Q: What does r²SCAN give for Co5Rh (Cmmm, no. 65)?
A: The cobalt 3d occupation number per atom is 7.7, the centroid of the occupied Co 3d PDOS (E_F = 0) is -2.93 eV, the rhodium 4d occupation number per atom is 8.4 and the centroid of the occupied Rh 4d PDOS (E_F = 0) is -3.24 eV.

Q: What does r²SCAN give for Y2Cu2Bi (P4/mbm, no. 127)?
A: The bismuth 6p occupation number per atom is 3.8 and the centroid of the occupied Bi 6p PDOS (E_F = 0) is -3.10 eV.

Task: estimate the r²SCAN result for ScMgSn4 (I4/mcm, no. 140).
Answer: scandium 3d occupation number per atom 1.9, centroid of the occupied Sc 3d PDOS (E_F = 0) -1.69 eV, tin 5s occupation number per atom 1.6, centroid of the occupied Sn 5s PDOS (E_F = 0) -7.03 eV, tin 5p occupation number per atom 2.8 and centroid of the occupied Sn 5p PDOS (E_F = 0) -2.55 eV

Q: What does r²SCAN+rVV10 give for XeF2 (I4/mmm)?
A: The xenon 5p occupation number per atom is 4.6, the barycentre of the filled part of the Xe 5p band referenced to the valence band edge E_v is -2.58 eV, the fluorine 2p occupation number per atom is 5.5 and the barycentre of the filled part of the F 2p band referenced to the valence band edge E_v is -2.68 eV.

Task: estimate the r²SCAN result for Ba3Sn5 (Cmcm, no. 63).
Answer: barium 5p occupation number per atom 6.0, centroid of the occupied Ba 5p PDOS (E_F = 0) -14.08 eV, tin 5s occupation number per atom 1.6, centroid of the occupied Sn 5s PDOS (E_F = 0) -7.02 eV, tin 5p occupation number per atom 3.1 and centroid of the occupied Sn 5p PDOS (E_F = 0) -2.25 eV

Task: estimate the r²SCAN+U result for RbPuF5 (P-1, no. 2).
Answer: fluorine 2p occupation number per atom 5.5 and barycentre of the filled part of the F 2p band referenced to the valence band edge E_v -2.73 eV

Task: estimate the r²SCAN result for Ca3PdGa3Sn2 (P-62m, no. 189).
Answer: palladium 4d occupation number per atom 9.4, centroid of the occupied Pd 4d PDOS (E_F = 0) -3.09 eV, gallium 4s occupation number per atom 1.2, centroid of the occupied Ga 4s PDOS (E_F = 0) -6.17 eV, gallium 4p occupation number per atom 2.4 and centroid of the occupied Ga 4p PDOS (E_F = 0) -2.88 eV

Q: What does r²SCAN+U give for Cu3Mg3(AsO4)4 (P21/c)?
A: The copper 3d occupation number per atom is 9.2, the barycentre of the filled part of the Cu 3d band referenced to the valence band edge E_v is -3.40 eV, the arsenic 4s occupation number per atom is 0.5, the barycentre of the filled part of the As 4s band referenced to the valence band edge E_v is -8.83 eV, the arsenic 4p occupation number per atom is 1.2 and the barycentre of the filled part of the As 4p band referenced to the valence band edge E_v is -4.95 eV.

Q: What does r²SCAN give for Ga2AlCrSe6 (C2/c, no. 15)?
A: The selenium 4p occupation number per atom is 4.5 and the barycentre of the filled part of the Se 4p band referenced to the valence band edge E_v is -2.90 eV.

Task: estimate the r²SCAN+rVV10 result for Ge2SbS3 (P21/m, no. 11).
Answer: germanium 4s occupation number per atom 1.6, centroid of the occupied Ge 4s PDOS (E_F = 0) -7.92 eV, germanium 4p occupation number per atom 2.2, antimony 5s occupation number per atom 1.8, centroid of the occupied Sb 5s PDOS (E_F = 0) -9.04 eV and antimony 5p occupation number per atom 2.7

Task: estimate the r²SCAN result for HfZr2 (Cmcm, no. 63).
Answer: hafnium 5d occupation number per atom 3.0, centroid of the occupied Hf 5d PDOS (E_F = 0) -1.62 eV, zirconium 4d occupation number per atom 3.1 and centroid of the occupied Zr 4d PDOS (E_F = 0) -1.62 eV

Task: estimate the r²SCAN result for NaLiBeF4 (Pnma, no. 62).
Answer: fluorine 2p occupation number per atom 5.7 and barycentre of the filled part of the F 2p band referenced to the valence band edge E_v -1.21 eV

Task: estimate the r²SCAN result for LaRuF6 (Fm-3m, no. 225).
Answer: lanthanum 5d occupation number per atom 0.9, barycentre of the filled part of the La 5d band referenced to the valence band edge E_v -5.87 eV, lanthanum 4f occupation number per atom 0.2, barycentre of the filled part of the La 4f band referenced to the valence band edge E_v -5.23 eV, ruthenium 4d occupation number per atom 6.0 and barycentre of the filled part of the Ru 4d band referenced to the valence band edge E_v -2.30 eV

Task: estimate the r²SCAN result for La2Au3Al (Pmm2, no. 25).
Answer: lanthanum 5d occupation number per atom 2.2, centroid of the occupied La 5d PDOS (E_F = 0) -2.64 eV, lanthanum 4f occupation number per atom 0.2, centroid of the occupied La 4f PDOS (E_F = 0) -2.08 eV, gold 5d occupation number per atom 9.6 and centroid of the occupied Au 5d PDOS (E_F = 0) -4.94 eV

Q: What does r²SCAN give for YGa2Al (P4/mmm, no. 123)?
A: The aluminum 3p occupation number per atom is 1.8 and the centroid of the occupied Al 3p PDOS (E_F = 0) is -3.43 eV.

Task: estimate the r²SCAN+rVV10 result for Rb6Sn2S7 (P212121, no. 19).
Answer: rubidium 4p occupation number per atom 6.0, barycentre of the filled part of the Rb 4p band referenced to the valence band edge E_v -10.02 eV, tin 5s occupation number per atom 1.1, barycentre of the filled part of the Sn 5s band referenced to the valence band edge E_v -7.72 eV, tin 5p occupation number per atom 2.1 and sulfur 3p occupation number per atom 5.0

Task: estimate the r²SCAN+U result for K5PuF9 (Cmc21, no. 36).
Answer: potassium 3p occupation number per atom 6.0, barycentre of the filled part of the K 3p band referenced to the valence band edge E_v -10.59 eV, plutonium 6d occupation number per atom 1.2, barycentre of the filled part of the Pu 6d band referenced to the valence band edge E_v -3.13 eV, plutonium 5f occupation number per atom 4.5 and barycentre of the filled part of the Pu 5f band referenced to the valence band edge E_v -0.96 eV

Task: estimate the r²SCAN+rVV10 result for AuSe6Br2 (P-1, no. 2).
Answer: gold 5d occupation number per atom 9.5, barycentre of the filled part of the Au 5d band referenced to the valence band edge E_v -4.13 eV, selenium 4p occupation number per atom 4.0, barycentre of the filled part of the Se 4p band referenced to the valence band edge E_v -3.71 eV, bromine 4p occupation number per atom 5.4 and barycentre of the filled part of the Br 4p band referenced to the valence band edge E_v -2.65 eV

Task: estimate the r²SCAN result for HfTa(AsO4)3 (R3c, no. 161).
Answer: hafnium 5d occupation number per atom 1.7, barycentre of the filled part of the Hf 5d band referenced to the valence band edge E_v -3.21 eV, tantalum 5d occupation number per atom 2.3, barycentre of the filled part of the Ta 5d band referenced to the valence band edge E_v -3.99 eV, arsenic 4s occupation number per atom 0.5 and barycentre of the filled part of the As 4s band referenced to the valence band edge E_v -8.60 eV

Q: What does r²SCAN give for Sc2CuAl3 (R-3m, no. 166)?
A: The scandium 3d occupation number per atom is 1.9, the centroid of the occupied Sc 3d PDOS (E_F = 0) is -1.53 eV, the copper 3d occupation number per atom is 9.7, the centroid of the occupied Cu 3d PDOS (E_F = 0) is -3.58 eV, the aluminum 3p occupation number per atom is 2.6 and the centroid of the occupied Al 3p PDOS (E_F = 0) is -3.20 eV.

Q: What does r²SCAN give for Nb5V5Si6 (Pm)?
A: The niobium 4d occupation number per atom is 4.4, the centroid of the occupied Nb 4d PDOS (E_F = 0) is -2.52 eV, the vanadium 3d occupation number per atom is 4.0, the centroid of the occupied V 3d PDOS (E_F = 0) is -1.99 eV, the silicon 3p occupation number per atom is 2.9 and the centroid of the occupied Si 3p PDOS (E_F = 0) is -3.77 eV.

Task: estimate the r²SCAN+rVV10 result for LiAg2Cl6 (P21/c, no. 14).
Answer: silver 4d occupation number per atom 9.4, centroid of the occupied Ag 4d PDOS (E_F = 0) -3.90 eV, chlorine 3p occupation number per atom 5.4 and centroid of the occupied Cl 3p PDOS (E_F = 0) -2.31 eV

Q: What does r²SCAN give for Tb3Pt2Ga9 (Immm)?
A: The gallium 4p occupation number per atom is 2.2 and the centroid of the occupied Ga 4p PDOS (E_F = 0) is -3.68 eV.

Task: estimate the r²SCAN+rVV10 result for LaMgInSe3 (Cmcm, no. 63).
Answer: lanthanum 5d occupation number per atom 1.8, lanthanum 4f occupation number per atom 0.2, barycentre of the filled part of the La 4f band referenced to the valence band edge E_v -1.46 eV, indium 5s occupation number per atom 1.9, barycentre of the filled part of the In 5s band referenced to the valence band edge E_v -2.98 eV and indium 5p occupation number per atom 0.9

Q: What does r²SCAN give for MgInSn4 (P21/c, no. 14)?
A: The indium 5s occupation number per atom is 1.4, the centroid of the occupied In 5s PDOS (E_F = 0) is -4.84 eV, the indium 5p occupation number per atom is 2.0, the centroid of the occupied In 5p PDOS (E_F = 0) is -3.72 eV, the tin 5s occupation number per atom is 1.6 and the centroid of the occupied Sn 5s PDOS (E_F = 0) is -6.67 eV.

Task: estimate the r²SCAN result for In3Sn (P4/mmm).
Answer: tin 5p occupation number per atom 2.3 and centroid of the occupied Sn 5p PDOS (E_F = 0) -3.04 eV

Task: estimate the r²SCAN result for BaOs4Sb12 (Im-3, no. 204).
Answer: antimony 5p occupation number per atom 3.3 and centroid of the occupied Sb 5p PDOS (E_F = 0) -2.77 eV

Q: What does r²SCAN give for Y2Ir4ZnSn3 (P-4m2, no. 115)?
A: The yttrium 4d occupation number per atom is 1.9, the centroid of the occupied Y 4d PDOS (E_F = 0) is -2.66 eV, the iridium 5d occupation number per atom is 8.3, the centroid of the occupied Ir 5d PDOS (E_F = 0) is -2.60 eV, the zinc 3d occupation number per atom is 10 and the centroid of the occupied Zn 3d PDOS (E_F = 0) is -7.24 eV.

Task: estimate the r²SCAN result for BaTiRuP2 (I-4m2, no. 119).
Answer: phosphorus 3p occupation number per atom 4.0 and centroid of the occupied P 3p PDOS (E_F = 0) -3.50 eV

Task: estimate the r²SCAN+rVV10 result for C18H16FNO2S2 (P-1, no. 2).
Answer: nitrogen 2p occupation number per atom 3.6, barycentre of the filled part of the N 2p band referenced to the valence band edge E_v -3.66 eV, sulfur 3p occupation number per atom 2.7, barycentre of the filled part of the S 3p band referenced to the valence band edge E_v -4.59 eV, fluorine 2p occupation number per atom 5.2 and barycentre of the filled part of the F 2p band referenced to the valence band edge E_v -6.07 eV

Q: What does r²SCAN+rVV10 give for AgOs2O2Br6 (Cm, no. 8)?
A: The bromine 4p occupation number per atom is 5.2 and the centroid of the occupied Br 4p PDOS (E_F = 0) is -2.91 eV.

Q: What does r²SCAN give for K2LaNpO6 (Fm-3m, no. 225)?
A: The neptunium 6d occupation number per atom is 1.8, the barycentre of the filled part of the Np 6d band referenced to the valence band edge E_v is -2.96 eV, the neptunium 5f occupation number per atom is 3.5, the barycentre of the filled part of the Np 5f band referenced to the valence band edge E_v is -1.90 eV, the oxygen 2p occupation number per atom is 4.6 and the barycentre of the filled part of the O 2p band referenced to the valence band edge E_v is -1.73 eV.